Calculated properties

compound; space group; system; method; result
Cu₄Bi₅S₁₀; C2/m, monoclinic; -; DFT-r2SCAN; "plasma frequency 1.34 eV; rms Fermi velocity 2.00 ×10⁵ m/s; resistivity times mean free path 65.1 ×10⁻¹⁶ Ω m²; lowest plasma frequency 0.46 eV; highest plasma frequency 1.78 eV; resistivity times mean free path along best axis 42.8 ×10⁻¹⁶ Ω m²"
P₃AsS₆; P2₁/m, monoclinic; lattice parameters set to Sb₃AsS₆ values; rev-vdW-DF2; "mean distance to the nearest neighbour 2.219 Å; mean distance from the P site to its first shell of neighbours 2.541 Å"
NbTi₂GeSi₅; C2, monoclinic; -; PET-MAD-S 1.6 (machine-learned potential); energy of formation -0.49 eV per atom
alpha-PbO2-type SnO2; Pbcn; -; DFT-r2SCAN; "strongest infrared line 519 cm-1; strongest infrared line's intensity 446 km/mol; total infrared intensity 2280 km/mol; highest polar longitudinal frequency 735 cm-1"
AlAg₆Sb; P4/mmm, tetragonal; -; DFT-r2SCAN; "field gradient Vzz (Al) -0.45 ×10²¹ V/m²; field gradient's asymmetry (Al) 0.00; quadrupole coupling size (Al) 1.61 MHz; highest NQR line (Al) 0.483 MHz; field gradient Vzz (Sb) 4.08 ×10²¹ V/m²; field gradient's asymmetry (Sb) 0.00"
TlAlV2O8; C2/m; -; DFT-r2SCAN; "electrons per atom (filled shells, V 3d) 2.9; band centre from the valence band top (filled shells, V 3d) -3.15 eV; electrons per atom (filled shells, O 2p) 4.8; band centre from the valence band top (filled shells, O 2p) -2.32 eV"
PdAg5Sn2; P3m1; neutral Sn vacancy (next to 3 Ag, 3 Pd and 6 Sn), 32-atom cell, from the pure elements; DFT-PBEsol; defect formation energy 0.55 eV
InFeBi₂O₆; R3, rhombohedral; -; r2SCAN+U; "mean phonon frequency (Bi) 99 cm-1; mean phonon frequency (Fe) 239 cm-1; mean phonon frequency (In) 177 cm-1; mean phonon frequency (O) 374 cm-1"
Ru₃Ta; C2/m, monoclinic; neutral tantalum monovacancy, supercell of 32 atoms; DFT-r2SCAN; density of states within about 0.4 eV of the Fermi level 1.085 states/eV per atom
BiTlBa; P3m1, trigonal; -; r2SCAN+rVV10 shifted to the HSE06 gap; "refractive index at long wavelengths 4.43; electronic permittivity 19.6; refractive index at 589 nm 3.98; birefringence at long wavelengths 0.840; birefringence at 589 nm 0.264; onset of direct absorption at 1 per μm 1.04 eV"
Sn₂Ni₂SrO₇; I4/mmm, tetragonal; -; r2SCAN+U; "bulk over shear modulus 1.92; longitudinal sound speed 6.64 km/s; transverse sound speed 3.68 km/s; mean sound speed 4.10 km/s; Debye temperature 535 K; minimum lattice thermal conductivity 1.5 W/(m K)"
AlGa₄LiTe₈; P4̄2m, tetragonal; -; r2SCAN+rVV10; "field gradient Vzz (Li) -0.057 ×10²¹ V/m²; field gradient's asymmetry (Li) 0.00; quadrupole coupling size (Li) 0.055 MHz; highest NQR line (Li) 0.028 MHz; field gradient Vzz (Ga) -3.79 ×10²¹ V/m²; field gradient's asymmetry (Ga) 0.77"